DFT results

titanium vanadium carbide Ti5VC5 [C2/m] by r2SCAN -> average interband ε₂ between 800 and 2500 nm 28
IrAl6Si2 [P-62m] by r2SCAN -> average interband ε₂ between 800 and 2500 nm 30